CoK<sub>2</sub>O<sub>3</sub> (Cmcm), double counting: fixed, kelvin: 600 by PBEsol+DMFT at 600 K with a fixed double counting, paramagnetic → mass enhancement m*/m from DFT+DMFT 4.1, Sommerfeld coefficient γ per formula unit from DMFT 42.6 mJ/(mol K²), largest persistent on-site moment along one axis in the paramagnetic DMFT solution 1.3 μ_B, largest equal-time local moment along one axis in DMFT 1.82 μ_B
Co<sub>2</sub>Fe<sub>2</sub>SnTi<sub>3</sub> (R-3m), double counting: fixed, kelvin: 600 by PBEsol+DMFT at 600 K with a fixed double counting, paramagnetic → mass enhancement m*/m from DFT+DMFT 1.7, Sommerfeld coefficient γ per formula unit from DMFT 29.3 mJ/(mol K²), largest persistent on-site moment along one axis in the paramagnetic DMFT solution 0.4 μ_B, largest equal-time local moment along one axis in DMFT 1.69 μ_B
C14 Cr<sub>2</sub>Ti (P6<sub>3</sub>/mmc) by PBEsol+DMFT at 600 K, paramagnetic → mass enhancement m*/m from DFT+DMFT 1.2, Sommerfeld coefficient γ per formula unit from DMFT 4.9 mJ/(mol K²), DMFT local moment μ<sub>loc</sub> (instantaneous) 1.98 μ_B, DMFT persistent local moment 0.1 μ_B, theoretical paramagnetic-phase band gap from dynamical mean-field theory 0.0 eV
CoITe (Pmmn) by PBEsol+DMFT at 600 K, paramagnetic → mass enhancement m*/m from DFT+DMFT 1.5, Sommerfeld coefficient γ per formula unit from DMFT 3.9 mJ/(mol K²), largest equal-time local moment along one axis in DMFT 1.36 μ_B, largest persistent on-site moment along one axis in the paramagnetic DMFT solution 0.2 μ_B, theoretical paramagnetic-phase band gap from dynamical mean-field theory 0.0 eV